First-principles data

Within PET-OMAD-S (machine-learned potential), Cd₆SeS₅ in P31m is found to have a cell volume V (Z = 1) of 303.5 Å³. Within HISS, CuInSn in P42/mmc is found to have a cell volume V of 128.8 Å³ and a number of atoms in the cell of 6. InAlGa₆SrBa in Imm2 was studied in PBEsol, where its unit cell volume equals 902.3 Å³ and its number of formula units Z equals 4. SnGe₃ in P3m1 was studied in LDA, where its unit-cell volume equals 102.1 Å³ and its number of formula units Z equals 1. Hf₂ZrPb₃O₉ in Pmm2 was studied in PBEsol, where its unit cell volume equals 213.5 Å³, its number of atoms in the cell equals 15 and its volume per atom equals 14.23 Å³. AlNaF₄ in Cmcm was studied in r2SCAN, where its volume of the conventional unit cell (24 atoms) equals 283.7 Å³. Fr4ZnSb2 in R-3m was studied in rVV10, where its unit-cell volume (hexagonal axes) equals 1139 Å³, its number of atoms in the cell equals 21 and its volume per atom equals 54.26 Å³. Ni3Sn in I4/mmm was studied in SOGGA, where its cell volume equals 98.62 Å³, its number of formula units Z equals 2 and its volume per atom equals 12.33 Å³. Within r2SCAN, WZn₂MgN₄ in I-42m is found to have a cell volume V (Z = 2) of 198.6 Å³. TiZr₇O₁₆ in P1 was studied in r2SCAN, where its unit cell volume equals 271.0 Å³ and its number of formula units Z equals 1. RhMg₂Ge in P6₃/mmc was studied in r2SCAN, where its unit cell volume (8 atoms) equals 138.5 Å³ and its volume per atom equals 17.31 Å³. Zn₃BeTeS₃ in Amm2 was studied in r2SCAN, where its unit cell volume (Z = 2) equals 324.0 Å³ and its volume per atom equals 20.25 Å³. Within r²SCAN+rVV10, Sn₄CaLi₄Te₇ in P2₁/m is found to have a unit-cell volume of 912.3 Å³ and a number of formula units Z of 2. Zn₂GeSiN₄ in I-42m was studied in PET-OMat-S (machine-learned potential), where its volume of the unit cell (16 atoms) equals 176.8 Å³ and its volume per atom equals 11.05 Å³. Within PBE+D3(BJ), ZnCl2 in R-3m is found to have a cell volume V (hexagonal axes, 9 atoms) of 191.3 Å³ and a volume per atom of 21.25 Å³. TiVCN in R3m was studied in vdW-DF2, where its volume of the unit cell (hexagonal axes) equals 118.5 Å³ and its number of formula units Z equals 3. Within MACE-MPA-0 (machine-learned potential), SnSi₂O₆ in C222 is found to have a volume of the conventional unit cell (18 atoms) of 296.7 Å³ and a volume per atom of 16.49 Å³. Within r2SCAN, PaMnTeS₂ in P2₁/m is found to have a unit cell volume of 239.6 Å³, a number of atoms in the cell of 10 and a volume per atom of 23.96 Å³. Within PET-OMAD-S (machine-learned potential), AlHgO₂ in R-3m is found to have a unit-cell volume (hexagonal axes) of 137.3 Å³, a number of formula units Z of 3 and a volume per atom of 11.44 Å³. Within PET-MAD-S 1.6 (machine-learned potential), PdSr₂O₃ in Immm is found to have a unit cell volume (Z = 2) of 181.0 Å³ and a volume per atom of 15.08 Å³. Within SG4, InB₃P₂Sb₂ in C2 is found to have a cell volume V (16 atoms) of 275.9 Å³. Within PET-MAD-S 1.6 (machine-learned potential), rock salt InAs in Fm-3m is found to have a volume of the unit cell (8 atoms) of 183.8 Å³. Within r²SCAN+rVV10, LiAlF4 in Cmmm is found to have a unit-cell volume (12 atoms) of 114.5 Å³ and a volume per atom of 9.540 Å³. Within r²SCAN+D3(BJ), H₂CdF₄ in C2/m (remark: doubtful) is found to have a volume of the unit cell of 147.5 Å³ and a number of formula units Z of 2.